First-principles data

At the DFT-LDA level, tetragonal Ba₂HfS₆Ti (space group P4mm) shows a cell volume V of 223.5 Å³ and a number of formula units Z of 1.
According to PET-OMat-S (machine-learned potential), tetragonal CHf₂N₂Zr (space group I4mm) has a cell volume V of 145.5 Å³ and a number of formula units Z of 2.
According to GGA-PBEsol, trigonal AgCl₂Na (space group P3̄m1) has a conventional cell volume of 251.9 Å³, a number of atoms in the cell of 12 and a volume per atom of 20.99 Å³.
At the r2SCAN meta-GGA level, cubic Be₃Ru (space group Pm3̄m) shows a cell volume of 37.76 Å³ and a number of atoms in the cell of 4.